BiSeI (P3m1) by PBEsol, on the structure from HSE06+D3, of the electrons alone → PBEsol refractive index 3.440, optical birefringence from the PBEsol functional 0.664